When BaSrMgAs2 (space group Cmc21, no. 36) (T/K = 300) is calculated with r2SCAN+rVV10, the lattice thermal conductivity along the a axis within a single 100 nm grain is 2.3 W m-1 K-1, the lattice thermal conductivity along the b axis within a single 100 nm grain is 1.1 W m-1 K-1 and the c-axis lattice thermal conductivity of a single 100 nm grain is 1.8 W m-1 K-1.
We ran r2SCAN+U on wolframite-type MnWO4 (T/K = 600) and found that its lattice thermal conductivity along the a axis within a single 100 nm grain is 2.4 W m-1 K-1, its lattice thermal conductivity along the b axis within a single 100 nm grain is 1.7 W m-1 K-1 and its c-axis lattice thermal conductivity of a single 100 nm grain is 3.5 W m-1 K-1.
We ran r²SCAN on AgAuP3 (space group C2/m, no. 12) (T/K = 300) and found that its lattice thermal conductivity along the a axis within a single 100 nm grain is 2.9 W m-1 K-1, its lattice thermal conductivity along the b axis within a single 100 nm grain is 1.5 W m-1 K-1 and its c-axis lattice thermal conductivity of a single 100 nm grain is 2.5 W m-1 K-1.
When Sc4BCl6 (space group Pbam, no. 55) (T/K = 300) is calculated with r²SCAN (remark: metallic, and in good metals electrons carry most of the heat; the lattice part leaves out scattering by electrons, so may be too high), the lattice thermal conductivity along the a axis within a single 100 nm grain is 1.3 W m-1 K-1, the lattice thermal conductivity along the b axis within a single 100 nm grain is 1.4 W m-1 K-1 and the c-axis lattice thermal conductivity of a single 100 nm grain is 7.2 W m-1 K-1.